{"compound": "NaFeO2", "space_group": "P41212", "method": "r2SCAN+U", "rms displacement at 298 K (Na, c) [Å]": 0.108, "rms displacement at 298 K (Na, perpendicular to c) [Å]": 0.150, "rms displacement at 298 K (Fe, c) [Å]": 0.082, "rms displacement at 298 K (Fe, perpendicular to c) [Å]": 0.089, "rms displacement at 298 K (O, c) [Å]": 0.098, "rms displacement at 298 K (O, perpendicular to c) [Å]": 0.118}
{"compound": "YNi4P2", "space_group": "P42/mnm", "system": "(211) surface", "method": "r2SCAN meta-GGA", "remark": "on (211), with the saddle 0.30 eV below the gas", "barrier to splitting gaseous NH3 in r2SCAN [eV]": 0.00}
{"compound": "RbKCl4", "space_group": "P-1", "method": "PET-MAD-S 1.6 (machine-learned potential)", "volume [Å³/atom]": 34.1}
{"compound": "C7H12Ag3N3O6S", "space_group": "P-1", "method": "r2SCAN+rVV10", "volume [Å³/atom]": 9.8}
{"compound": "LiAgCeBr₆", "space_group": "P3̄1c", "method": "r2SCAN+rVV10", "volume [Å³/atom]": 28.7}
{"compound": "Mn₇Sb₁₀O₁₈Br₈", "space_group": "P1̄", "method": "r2SCAN+U+rVV10", "electron mass (at 4° from b) [m_e]": 0.78, "electron mass (at 14° from the normal to the bc plane) [m_e]": 5.7, "electron mass (at 6° from the normal to the ab plane) [m_e]": 30}
{"compound": "Sr₃Pd₄In₄", "space_group": "Immm", "method": "r2SCAN meta-GGA", "mean Bader basin volume (Sr) [Å³]": 19.3, "mean Bader basin volume (Pd) [Å³]": 27.3, "mean Bader basin volume (In) [Å³]": 24.0}
{"compound": "Ag₂CuCdCl₆", "space_group": "P1", "method": "r2SCAN meta-GGA", "electron effective mass [m_e]": 11.00}